First-principles data

When WMoTeSe3 [Pm] is calculated with r²SCAN+SOC (remark: doubtful: it includes the strain energy of another functional's geometry), the E_mix (ref. WMoSe4 and WMoTe4, both P-6m2) is 13.20 meV/atom.